BaInBi3 (Pmn21)
functional: r2SCAN+rVV10
E$_{hull}$: 118 meV/atom
E$_{coh}$ per atom: 2.90 eV per atom
DOS at E$_{F}$: 0.47 per eV per atom
bare electronic specific heat coefficient γ: 5.55 mJ/(mol K²)
D$_{calc}$: 8.21 g/cm^3
DFT+SOC formation energy: -0.405 eV per atom

La3NiAl3Sn2 (P-62m)
functional: DFT-r2SCAN
E$_{hull}$: 122 meV/atom
E$_{coh}$ per atom: 4.39 eV per atom
DOS at E$_{F}$: 0.61 per eV per atom
bare electronic specific heat coefficient γ: 12.87 mJ/(mol K²)
D$_{calc}$: 5.95 g/cm^3
DFT+SOC formation energy: -0.645 eV per atom

Zr$_{3}$PdZn$_{8}$ intermetallic (R3m, rhombohedral)
functional: DFT-r2SCAN
E$_{hull}$: 21 meV/atom
E$_{coh}$ per atom: 3.12 eV per atom
DOS at E$_{F}$: 0.33 per eV per atom
bare electronic specific heat coefficient γ: 9.2 mJ/(mol K²)
D$_{calc}$: 7.91 g/cm^3

LaRu$_{4}$P$_{4}$ (lanthanum ruthenium phosphide) (P4/mmm, tetragonal)
functional: DFT-r2SCAN
E$_{hull}$: 55 meV/atom
E$_{coh}$ per atom: 5.61 eV per atom
DOS at E$_{F}$: 0.44 per eV per atom
bare electronic specific heat coefficient γ: 9.27 mJ/(mol K²)
D$_{calc}$: 6.87 g/cm^3

Ni$_{2}$Pd$_{9}$Ag intermetallic (P4/mmm, tetragonal)
functional: DFT-r2SCAN
E$_{hull}$: 31 meV/atom
E$_{coh}$ per atom: 4.09 eV per atom
DOS at E$_{F}$: 0.95 per eV per atom
bare electronic specific heat coefficient γ: 26.8 mJ/(mol K²)
D$_{calc}$: 11.23 g/cm^3

Sc3OS (Cmcm)
functional: DFT-r2SCAN
E$_{hull}$: 77 meV/atom
E$_{coh}$ per atom: 5.63 eV per atom
DOS at E$_{F}$: 0.42 per eV per atom
bare electronic specific heat coefficient γ: 4.95 mJ/(mol K²)
D$_{calc}$: 3.70 g/cm^3

La$_{10}$Sn$_{4}$N$_{3}$ (lanthanum tin nitride) (I4/mmm, tetragonal)
functional: DFT-r2SCAN
E$_{hull}$: 7 meV/atom
E$_{coh}$ per atom: 5.04 eV per atom
DOS at E$_{F}$: 0.66 per eV per atom
bare electronic specific heat coefficient γ: 26.4 mJ/(mol K²)
D$_{calc}$: 6.61 g/cm^3
DFT+SOC formation energy: -1.120 eV per atom

HfMo$_{3}$Fe$_{8}$ intermetallic (P3m1, trigonal)
functional: DFT-r2SCAN
E$_{hull}$: 126 meV/atom
E$_{coh}$ per atom: 4.99 eV per atom
DOS at E$_{F}$: 0.63 per eV per atom
bare electronic specific heat coefficient γ: 17.9 mJ/(mol K²)
D$_{calc}$: 9.40 g/cm^3
DFT+SOC formation energy: 0.058 eV per atom

Sr$_{2}$PdAuP$_{2}$ (strontium palladium gold phosphide) (P$\bar{6}$m2, hexagonal)
functional: DFT-r2SCAN
E$_{hull}$: 0.0 meV/atom
E$_{coh}$ per atom: 4.08 eV per atom
DOS at E$_{F}$: 0.18 per eV per atom
bare electronic specific heat coefficient γ: 2.58 mJ/(mol K²)
D$_{calc}$: 6.63 g/cm^3
DFT+SOC formation energy: -1.101 eV per atom

W$_{3}$Co$_{20}$B$_{6}$ (tungsten cobalt boride) (Fm$\bar{3}$m, cubic)
functional: DFT-r2SCAN
E$_{hull}$: 60 meV/atom
E$_{coh}$ per atom: 5.48 eV per atom
DOS at E$_{F}$: 0.78 per eV per atom
bare electronic specific heat coefficient γ: 53.7 mJ/(mol K²)
D$_{calc}$: 10.49 g/cm^3
DFT+SOC formation energy: -0.111 eV per atom

Al(SeO$_{3}$)$_{2}$·2H$_{2}$O (P2$_{1}$/c, monoclinic)
functional: r2SCAN+rVV10
E$_{hull}$: 64 meV/atom
E$_{coh}$ per atom: 4.03 eV per atom
DOS at E$_{F}$: 0.07 per eV per atom
bare electronic specific heat coefficient γ: 2.4 mJ/(mol K²)
D$_{calc}$: 3.26 g/cm^3

Sr2AgSi2 (C2/m)
functional: DFT-r2SCAN
E$_{hull}$: 37 meV/atom
E$_{coh}$ per atom: 3.61 eV per atom
DOS at E$_{F}$: 0.47 per eV per atom
bare electronic specific heat coefficient γ: 5.50 mJ/(mol K²)
D$_{calc}$: 4.32 g/cm^3